Simulation summary

DFT (r2SCAN) gives Ag3AuTe2 in I4132 a vibrational free energy (50 K) of 11 meV/atom, a vibrational free energy (100 K) of 0.0 meV/atom, a vibrational free energy (200 K) of -39 meV/atom, a vibrational free energy (298 K) of -89 meV/atom, a vibrational free energy (600 K) of -288 meV/atom and a vibrational free energy (1000 K) of -613 meV/atom.
r²SCAN+rVV10 predicts that (C6H8N4)I2 in C2/m has a vibrational free energy (50 K) of 201 meV/atom, a vibrational free energy (100 K) of 199 meV/atom, a vibrational free energy (200 K) of 191 meV/atom, a vibrational free energy (298 K) of 179 meV/atom, a vibrational free energy (600 K) of 121 meV/atom and a vibrational free energy (1000 K) of 7 meV/atom.
r²SCAN+rVV10 gives YSc2In3Se6 in #12 a vibrational free energy (50 K) of 21 meV/atom, a vibrational free energy (100 K) of 14 meV/atom, a vibrational free energy (200 K) of -14 meV/atom, a vibrational free energy (298 K) of -54 meV/atom, a vibrational free energy (600 K) of -219 meV/atom and a vibrational free energy (1000 K) of -498 meV/atom.
r²SCAN+U predicts that AlCrF6 in R-3 has a vibrational free energy (50 K) of 67 meV/atom, a vibrational free energy (100 K) of 66 meV/atom, a vibrational free energy (200 K) of 59 meV/atom, a vibrational free energy (298 K) of 44 meV/atom, a vibrational free energy (600 K) of -37 meV/atom and a vibrational free energy (1000 K) of -200 meV/atom.
r²SCAN+U predicts that Li6CoO4 in P42/nmc has a vibrational free energy (50 K) of 76 meV/atom, a vibrational free energy (100 K) of 75 meV/atom, a vibrational free energy (200 K) of 70 meV/atom, a vibrational free energy (298 K) of 59 meV/atom, a vibrational free energy (600 K) of -10 meV/atom and a vibrational free energy (1000 K) of -157 meV/atom.
DFT (r2SCAN) gives SnGe2O6 in #15 a vibrational free energy (50 K) of 76 meV/atom, a vibrational free energy (100 K) of 75 meV/atom, a vibrational free energy (200 K) of 66 meV/atom, a vibrational free energy (298 K) of 50 meV/atom, a vibrational free energy (600 K) of -33 meV/atom and a vibrational free energy (1000 K) of -196 meV/atom.
DFT (r2SCAN) gives PrTaO4 in #14 a vibrational free energy (50 K) of 63 meV/atom, a vibrational free energy (100 K) of 61 meV/atom, a vibrational free energy (200 K) of 51 meV/atom, a vibrational free energy (298 K) of 33 meV/atom, a vibrational free energy (600 K) of -60 meV/atom and a vibrational free energy (1000 K) of -238 meV/atom.
r²SCAN+U gives SrNiP2O7 in P21/c a vibrational free energy (50 K) of 89 meV/atom, a vibrational free energy (100 K) of 88 meV/atom, a vibrational free energy (200 K) of 79 meV/atom, a vibrational free energy (298 K) of 65 meV/atom, a vibrational free energy (600 K) of -12 meV/atom and a vibrational free energy (1000 K) of -166 meV/atom.